DFT results

compound, symmetry, theory, unit cell volume [Å³], number of atoms in the cell
AgTa2, "Cmmm, No. 65", PET-MAD-S 1.6 (machine-learned potential), 210.8, 12